{"compound": "orthorhombic Mg2GaSbN4", "space_group": "#31", "method": "at 0 K, r2SCAN+rVV10", "largest clamped Pockels coefficient r [pm/V]": 1.57, "largest clamped n³r [pm/V]": 18.9, "clamped n³r over the permittivity along the field in the best direction [pm/V]": 1.93}